When RbReO4 [R3m] is calculated with DFT-r2SCAN, the magnetic moment per formula unit is 0.00 μB.
We ran r²SCAN+rVV10 on vanadium dibromide (VBr$_2$) [R$\bar{3}$m] and found that its total spin moment per formula unit is 0.00 μB.
When Fe2ZrGa [Fm-3m] is calculated with DFT-r2SCAN (remark: the magnetic order is undecided), the total magnetic moment is 4.7 μB per formula unit.
When Ca$_5$P$_8$ [C2/m] is calculated with r²SCAN+rVV10, the magnetic moment per formula unit is 0.00 μB.